First-principles data

Compound, Symmetry, Functional, Re εr at 633 nm wavelength, Dielectric loss factor ε″ at 633 nm wavelength
intermetallic Mg5Au4Ga4, I4/m, DFT-r2SCAN, -26, 23
intermetallic La2MgPd3Sn4, P-4m2, DFT-r2SCAN, -1.5, 16
intermetallic Pd3Au2Bi, Cmmm, DFT-r2SCAN, -1.3, 25
intermetallic Ca2Ag2Sn3, Cmcm, DFT-r2SCAN, 9.5, 21
Sr2Pd6SiSb, C2/m, DFT-r2SCAN, 0.59, 17
Nb4InB2As, P-6m2, DFT-r2SCAN, 7.4, 18
Ti6Bi2As (titanium bismuth arsenide), P-62m, DFT-r2SCAN, -2.7, 17
intermetallic FeRhIrZn, F-43m, DFT-r2SCAN, 6.6, 37
BaAg6Zn6, Immm, DFT-r2SCAN, -17, 15
AgSn4Te5 (silver tin telluride), I4/mmm, r2SCAN+rVV10, -4.1, 46
ordered CaMg0.75Zn0.25, P4/mmm, DFT-r2SCAN, -6.7, 9.7
Sc3RuRh2Ga3, P-62m, DFT-r2SCAN, 5.0, 14
intermetallic La2IrAgGa, P21/m, DFT-r2SCAN, -1.8, 17
intermetallic ScTiRuRh, P4mm, DFT-r2SCAN, 5.9, 19
intermetallic CuAg2Au, P4/nmm, DFT-r2SCAN, -13, 2.9
HfSe (hafnium selenide), P63/mmc, DFT-r2SCAN, 1.4, 17